DFT results

MnFeSi2 [P2_1, no. 4]
functional: GGA-PBEsol
volume: 10.9 Å³/atom